{"compound": "NiCuZn intermetallic", "space_group": "Imm2, No. 44", "method": "DFT-PBEsol", "net moment [μB per formula unit]": 0.00}
{"compound": "CrPt7 intermetallic", "space_group": "I4/mmm, No. 139", "method": "OFR2", "remark": "another spin order may be lower", "net moment [μB per formula unit]": 2.73}